First-principles data

formula & symmetry & method & result \\
\hline
Sc2Ge2S5 & P-3m1 & rev-vdW-DF2 & unit-cell volume 186.0 Å³; number of atoms in the cell 9 \\
NbMo4 & C2/m & r2SCAN meta-GGA & volume of the unit cell (Z = 2) 160.4 Å³; volume per atom 16.04 Å³ \\
LaHg2F7 & Immm & r2SCAN meta-GGA & unit cell volume 275.2 Å³; number of atoms in the cell 20 \\
rhombohedral LaAlO3 & R-3c & MS2 & cell volume V (hexagonal axes) 324.3 Å³; number of atoms in the cell 30 \\
Al3InP3As & #8 & r²SCAN+D3(BJ)-ATM & unit cell volume 353.3 Å³; number of atoms in the cell 16 \\
ZnHfErSi2 & #25 & r2SCAN meta-GGA & cell volume V (Z = 4) 359.8 Å³ \\
Pt2Mo2Se7Te & #156 & rVV10 & conventional cell volume 274.6 Å³; number of formula units Z 1 \\
ZrScAs2 & #141 & r2SCAN meta-GGA & conventional cell volume 325.1 Å³; number of formula units Z 4 \\